Calculated properties

compound, method, interface energy per unit area [J m⁻²]
LaCu₂/3C-SiC(001) metal-semiconductor junction, r²SCAN, 1.38
LaGe/Si(111) metal-semiconductor junction, r²SCAN, 0.24
NiB/AlGaN₂(0001̄) metal-semiconductor junction, r²SCAN, 1.48
ErH2 on AlN(0001), r²SCAN, 1.82
CaAl₂/ZnO(0001̄) metal-semiconductor junction, r²SCAN, -5.15
YCu₅/Ge(001) metal-semiconductor junction, r²SCAN, 0.17
MgPd/GaN(0001̄) metal-semiconductor junction, r²SCAN, 1.52
Sc3Si5 on ZnO(0001), r²SCAN, -4.80
Ru₂B₃/GaN(101̄0) metal-semiconductor junction, r²SCAN, 2.00
Ti₃Pd₅/ZnTe(001) metal-semiconductor junction, r²SCAN, 0.52
VPt₂/CdZnTe₂(001) metal-semiconductor junction, r²SCAN, 1.14
ScH₂/Cd₂SeTe(001) metal-semiconductor junction, r²SCAN, -0.62
V₃B₂/SiGe(001) metal-semiconductor junction, r²SCAN, 1.50
V₃Sb/Si(111) metal-semiconductor junction, r²SCAN, 0.68
ZrSi₂/Ge(110) metal-semiconductor junction, r²SCAN, 0.566
Au2Bi on Si(001), r²SCAN, 0.44
TaPd₂/Ge(001) metal-semiconductor junction, r²SCAN, 0.45
Cr/AlGaAs₂(001) metal-semiconductor junction, r²SCAN, 1.67
TiSi2 on BAs(001), r²SCAN, 1.25
V₃Ge/Ge(111) metal-semiconductor junction, r²SCAN, 1.02
RhSi/Si(111) metal-semiconductor junction, r²SCAN, 0.98
BaGe6 on Si(110), r²SCAN, 0.41
ZrCr2 on AlGaN2(0001), r²SCAN, -0.36
HfW₂/InGaAs₂(110) metal-semiconductor junction, r²SCAN, 0.63